We ran DFT-PBEsol on trigonal magnesium nickel germanide (Mg₂Ni₉Ge₇) (space group P3̄m1) and found that its total spin moment is 0.00 μB/formula unit.
We ran DFT (r2SCAN) on LiInS2 (space group Pna21) and found that its total spin moment is 0.00 μB/formula unit.
We ran DFT (r2SCAN) on Rh21CoPt2 (space group Immm) (remark: another spin order may be lower) and found that its total spin moment is 4.39 μB/formula unit.
When tetragonal Ti-Mn-Ga compound Ti₇Mn₈Ga (space group P4mm) is calculated with DFT (r2SCAN), the total spin moment is 3.90 μB/formula unit.
We ran r²SCAN+rVV10 on tetragonal radium barium zinc nitride (RaBaZnN₂) (space group P4/mmm) and found that its total spin moment is 0.00 μB/formula unit.
We ran DFT-PBEsol on triclinic Gd₄MgMnCr₂O₁₂ (space group P1̄) (remark: the magnetic order is undecided) and found that its total spin moment is 25.04 μB/formula unit.
When triclinic NbBrCl (space group P1̄) is calculated with HSE06+D3, the total spin moment is 0.00 μB/formula unit.
When rhombohedral Be₇BAs₃ (space group R3m) is calculated with DFT (r2SCAN), the total spin moment is 0.00 μB/formula unit.
When orthorhombic calcium palladium oxide (Ca₂PdO₃) (space group Immm) is calculated with DFT (r2SCAN), the total spin moment is 0.00 μB/formula unit.
We ran r²SCAN+rVV10 on trigonal Gd₂YO₃ClF₂ (space group P3̄m1) and found that its total spin moment is 0.00 μB/formula unit.
We ran DFT (r2SCAN) on orthorhombic SrLaTi₂O₅F (space group Pmc2₁) and found that its total spin moment is 0.00 μB/formula unit.
We ran PBE+U on monoclinic V₂CrO₃F₃ (space group P2₁) (remark: another spin order may be lower) and found that its total spin moment is 7.00 μB/formula unit.
We ran WC on monoclinic titanium chromium nitride (Ti₃Cr₂N₅) (space group C2/m) (remark: another spin order may be lower) and found that its total spin moment is 3.77 μB/formula unit.
We ran r²SCAN+U+rVV10 on monoclinic rubidium thallium iron chloride (RbTlFe₂Cl₈) (space group C2/m) and found that its total spin moment is 0.00 μB/formula unit.
We ran BLYP on Ba2FePbS6 (space group P4/mmm) (remark: another spin order may be lower) and found that its total spin moment is 3.41 μB/formula unit.
When tetragonal barium nickel selenide (BaNi₃Se₄) (space group I4̄2m) is calculated with DFT (r2SCAN), the total spin moment is 0.99 μB/formula unit.
When hexagonal vanadium iron antimonide (VFeSb) (space group P6₃/mmc) is calculated with HISS (remark: doubtful; other calculations of this phase find no net moment), the total spin moment is 4.0 μB/formula unit.
We ran DFT (r2SCAN) on hexagonal Gd-Zn-Ga compound GdZnGa (space group P6₃mc) and found that its total spin moment is 0.00 μB/formula unit.
We ran DFT (r2SCAN) on monoclinic copper cadmium zinc oxide (CuCd₂₄Zn₇O₃₂) (space group Cm) (remark: the magnetic order is undecided) and found that its total spin moment is 1.02 μB/formula unit.
When La9Sn3C2 (space group P-3m1) is calculated with DFT (r2SCAN), the total spin moment is 1.73 μB/formula unit.
We ran r²SCAN+U on triclinic Co₈(PO₄)₄BrF₃ (space group P1) (remark: the magnetic order is undecided) and found that its total spin moment is 0.00 μB/formula unit.
When Mn3PdC (space group Pm-3m) is calculated with DFT (LDA) (remark: not the ground state), the total spin moment is 0.00 μB/formula unit.
When cubic Ba₂ErPO₆ (space group Fm3̄m) is calculated with LDA+U (remark: another spin order may be lower), the total spin moment is 3.01 μB/formula unit.
When tetragonal Zr-Ti-Ag compound ZrTi₂Ag (space group P4/mmm) is calculated with DFT (r2SCAN), the total spin moment is 0.00 μB/formula unit.